First-principles data

| crystal | symmetry | system | functional | remark | result | experiment |
|---|---|---|---|---|---|---|
| DyRu4B4 | I41/acd | - | DFT-PBEsol | - | plasma energy ħω_p 2.3 eV; root-mean-square Fermi velocity 0.16 ×10⁶ m/s; electron–phonon coupling-weighted log-average phonon energy ħω_log 23 meV; root-mean-square phonon energy ħω_2 weighted by electron–phonon coupling 35 meV; product λ⟨ω²⟩ of electron-phonon coupling strength and mean-square phonon energy 900 meV²; phonon energy ħω where cumulative λ(ω) reaches λ/2 21 meV | - |
| melt-quenched amorphous Te-Se-Si-Ge (19 at.% Se, 12 at.% Si and 9 at.% Ge, balance Te) | - | - | r²SCAN with HSE06's shift | a learned potential made the glass | refractive index at 1550 nm 3.716 | - |
| EuPdSbO6 | P-31c | - | DFT-r2SCAN | - | site-projected magnetic moment of Eu 6.00 μ_B; site-projected magnetic moment of O -0.03 μ_B | - |
| CaZn5 | P6/mmm | - | DFT-r2SCAN | - | position of the reflectivity dip 470 nm; reflectance at the dip minimum 61 % | - |
| Ca3MgLa2Pt4 | C222 | - | vdW-DF-C09 | doubtful: it includes the strain energy of another functional's geometry | formation energy per atom -0.74 eV/atom | - |
| BiIn3S6 | P21/m | - | PET-OMat-S+D3(BJ) (machine-learned potential) | - | Hill shear modulus 20.80 GPa; aggregate Young's modulus Y (VRH) 53.24 GPa; Poisson's ratio (Hill) 0.280; longitudinal sound velocity v_l (polycrystalline) 3.543 km/s; transverse acoustic velocity v_T in polycrystalline form 1.960 km/s; Debye temperature from elastic constants 229.0 K | - |
| Ca4GeI5 | C2/m | - | r²SCAN+rVV10 | - | average volume per atom 36.2 Å3/atom | - |
| MgAg2Cu | I-4m2 | (100) surface, 7.9 Å film | DFT-r2SCAN | - | mean distance to the closest neighbouring atom 2.717 angstrom; slab thickness between the outermost nuclei 6.141 angstrom; smallest interatomic separation 2.678 angstrom | - |
| Cu2ZnGeSe4(103) (I-42m) with a NdB6(111) (Pm-3m) overlayer | - | - | r²SCAN+rVV10 | - | shortest nearest-neighbor distance across the interface 2.08 angstrom; interface dipole -0.53 eV | - |
| K2Al4GeSiAs2 | P3m1 | temperature: 300 | Boltzmann equation in PET-MAD, on a structure that the potential relaxed and DFT didn't | - | proportion of lattice thermal conductivity due to interband phonon tunnelling at 300 K (Boltzmann transport, machine-learned interatomic potential) 2.19 %; proportion of heat-carrying phonon scattering due to 4-phonon interactions at 300 K (Peierls-Boltzmann equation, machine-learning force field) 12.5 %; phonon MFP at 50% of cumulative κ_L at 300 K from the Boltzmann transport equation with an MLIP 27.4 nm; κ_ph(300 K) along a from Boltzmann transport with a machine-learned force field 7.12 W/m·K; κ_L along b at 300 K (BTE, MLIP) 7.12 W/m·K; κ_L,c(300 K) from MLIP + phonon BTE 1.73 W/m·K | - |
| Sr2Pt2Ga | C2/c | - | DFT-r2SCAN | - | real part of the dielectric constant at a wavelength of 633 nm -1.2; imaginary dielectric function ε_2(633 nm) 14 | - |
| Os2Si3 | Pbcn | - | DFT-HSE06 | - | calculated electronic band gap 1.43 eV | band gap = 2.3 eV (direct, approximate) |
| Sr3CaIr2O9 | P21/c | - | DFT-r2SCAN | - | nearest-neighbour Ir–O distance 1.91 angstrom; nearest-neighbour Ca–O distance 2.23 angstrom; nearest-neighbour Sr–O distance 2.50 angstrom | - |
| Si | C2/m | - | DFT-r2SCAN | - | energy above hull (E_hull) 82 meV atom⁻¹; atomization energy per atom 4.59 eV/atom; volumetric mass density 2.23 g/cc | Si (Fd-3m): cohesive energy = 446 kJ/mol, or 4.62 eV per atom (0 K), density = 2329 kg/m³ (293 K) |
| amorphous Zr2Al2O7 | - | V on Zr's site | DFT-HSE06 | this method failed its lab check; a learned potential made the glass | standard deviation of the (+1/0) charge transition level above the VBM across sites 0.26 eV; standard deviation of the (0/-1) charge transition level above the VBM across sites 0.40 eV; standard deviation of the (-1/-2) charge transition level above the VBM across sites 0.26 eV | - |
| RbLa2CoO5 | P4/mbm | - | r²SCAN+U | - | electron effective mass in the ab plane 29 m0; electron effective mass m_e* along the c direction 22 m0 | - |
| BaSi6N8 | Imm2 | - | r²SCAN+rVV10 | - | volumetric mass density 3.88 g/cc; energy above the convex hull of competing phases -16 meV atom⁻¹; atomization energy per atom 6.01 eV/atom | - |
| Cd3BeS4 | I-42m | - | derived from AMSET without the carriers' screening of phonons (r²SCAN's bands fitted to HSE06's, with spin-orbit coupling), and from the phonons' Boltzmann equation (r²SCAN+rVV10) | - | peak p-type ZT at 900 K with the lattice thermal conductivity scaled from 300 K 0.558 | - |
| LiTlMoCl6 | C2 | - | r²SCAN+U+rVV10 shifted to the HSE06 gap | - | calculated optical absorption onset relative to E_g 0.15 eV; photon energy hν at the 10 per micron onset of direct absorption 2.98 eV; α_dir(589 nm) 3.8 per μm; photovoltaic efficiency limit of a 0.5 μm film from direct optical transitions 27.7 % | - |
| C2H3AgN4 | C2/c | - | r²SCAN+rVV10 | - | stiffness coefficient c11 41.2 GPa; stiffness coefficient c12 36.7 GPa; stiffness coefficient c13 33.5 GPa; stiffness coefficient c22 120 GPa; stiffness coefficient c23 34.4 GPa; stiffness coefficient c33 35.9 GPa | - |
| Ag3AsSe3 | R3c | - | DFT-r2SCAN | - | nearest-neighbour As–Se distance 2.43 angstrom; nearest-neighbour Ag–Se distance 2.56 angstrom | - |
| BaPdRhO6 | P312 | at 300 K | DFT-r2SCAN | - | median speed of heat-carrying phonons along the lowest-κ direction 1.7 km/s; median phonon scattering time for heat-carrying modes in the direction of poorest heat conduction 11 ps | - |
| NaI·2H2O | P-1 | - | r²SCAN+rVV10 | - | exfoliation energy E_exf with the layer frozen at its bulk geometry 26.7 meV/Å^2; center-to-center distance between adjacent layers in the bulk 6.28 angstrom; shortest interlayer contact 2.61 angstrom | - |
| RbKSb2S4 | C2 | - | r²SCAN+rVV10 | - | stiffness coefficient c44 0.9 GPa; stiffness coefficient c55 16.3 GPa; stiffness coefficient c66 12.3 GPa; stiffness coefficient c15 -1.8 GPa; stiffness coefficient c25 1.1 GPa; stiffness coefficient c35 -5.1 GPa | - |
| RbAgB2Cl8 | R-3 | - | r²SCAN+rVV10 | - | energy above hull (E_hull) 8 meV atom⁻¹; atomization energy per atom 3.56 eV/atom; volumetric mass density 3.01 g/cc | - |
| Ti3W(PO4)6 | R3 | C atom occupying an O lattice site, site 9b at 0.18 0.72 0.83 | DFT-HSE06 | further charges may be stable | charge-state transition level (3+/4+) referenced to the VBM 1.29 eV; charge-state transition level (3+/4+) under the CBM 2.64 eV; charge-state transition level (2+/3+) referenced to the VBM 1.56 eV; charge-state transition level (2+/3+) under the CBM 2.37 eV; charge-state transition level (1+/2+) referenced to the VBM 2.40 eV; charge-state transition level (1+/2+) under the CBM 1.53 eV | - |
| AgInF4 | P2_1/c | - | DFT-r2SCAN | - | max. phonon frequency 555 cm^-1; highest Γ-point LO phonon wavenumber 555 cm^-1; phonon band center 221 cm^-1; Debye temperature from the mean lattice vibrational frequency 424 K; width of the largest phonon bandgap 34 cm^-1; energy of zero-point lattice vibrations 41.1 meV atom⁻¹ | - |
| BeZn3SeTeS2 | Pmm2 | - | DFT-r2SCAN | - | volumetric mass density 4.718 g/cc; mean distance to the closest neighbouring atom 2.305 angstrom; cell length a 3.909 angstrom; unit cell dimension b 7.816 angstrom; unit-cell parameter c 5.482 angstrom; mean nearest-neighbour (NN) distance of tellurium for a coordination number of 4 2.575 angstrom | - |
| α-AlF3 | R-3c | - | diffusion Monte Carlo on cohesion (with LDA's fixed nodes, against r²SCAN) | - | cohesive energy correction ΔE_coh from diffusion quantum Monte Carlo 0.03 eV/atom | - |
| CuCoO2 delafossite | - | at 600 K | r²SCAN+U | - | third-order anharmonic force in classically sampled thermal configurations as a percent of the harmonic force 20; percentage contribution of four-phonon processes to the scattering of heat-carrying phonons 17; percentage of lattice thermal conductivity from wave-like tunnelling 0.00 | - |
| C12H16FeN2O8 | P-1 | - | r²SCAN+rVV10 | - | EFG V_zz (N) -7.24 ×10²¹ V/m²; asymmetry parameter η of the N EFG tensor 0.21; absolute value of the nuclear quadrupole coupling constant of nitrogen 3.58 MHz; highest-frequency N NQR line 2.87 MHz; EFG V_zz (Fe) 18.7 ×10²¹ V/m²; asymmetry parameter η of the Fe EFG tensor 0.33 | - |
| Ta5Ni | C2/m | - | PET-OMat-S (machine-learned potential) | - | average volume per atom 17.1 Å3/atom | - |